First-principles data

FeNiGa (P3m1) by DFT (r2SCAN) -> energy above the hull (EAH) 43 meV per atom, cohesive energy Ec 4.28 eV per atom, N(EF) 0.49 per eV per atom, unrenormalized Sommerfeld coefficient γ0 3.48 mJ/(mol K²), calculated density 8.58 g/cm³
Ag5Zn8 with Ga on 3 of 16 Zn sites by DFT (r2SCAN) -> volume change vs. the unreacted elements -2.32 %, formation energy 0.00360 eV/atom, signed distance to the convex hull of competing phases (negative if stable) 0.033 eV/atom
Co2Ag2Cu, (001)-oriented film, ~11 Å thick, indexed on the ordered crystal's axes, outermost Ag replaced by Ru by PBEsol+DMFT -> Sommerfeld coefficient γ 59.10 mJ/(mol K²)
Yb2Ni21B6 (Fm-3m) by DFT (r2SCAN) -> energy above the hull (EAH) 16 meV per atom, cohesive energy Ec 5.07 eV per atom, N(EF) 0.84 per eV per atom, unrenormalized Sommerfeld coefficient γ0 57.7 mJ/(mol K²), calculated density 9.28 g/cm³, E_form (SOC) -0.287 eV per atom
AgBi3 (Imm2) by r2SCAN+rVV10 -> energy above the hull (EAH) 164 meV per atom, cohesive energy Ec 2.54 eV per atom, N(EF) 0.43 per eV per atom, unrenormalized Sommerfeld coefficient γ0 4.04 mJ/(mol K²), calculated density 10.61 g/cm³, E_form (SOC) 0.170 eV per atom
FeAlSn (I4mm) by PBEsol+DMFT -> Sommerfeld coefficient γ 31.56 mJ/(mol K²)
PtCo5 (P-62m) by PBEsol+DMFT -> Sommerfeld coefficient γ 90.66 mJ/(mol K²)
LaIrSiP (P4/nmm) by DFT (r2SCAN) -> energy above the hull (EAH) 0.0 meV per atom, cohesive energy Ec 6.09 eV per atom, N(EF) 0.34 per eV per atom, unrenormalized Sommerfeld coefficient γ0 3.24 mJ/(mol K²), calculated density 8.09 g/cm³, E_form (SOC) -1.297 eV per atom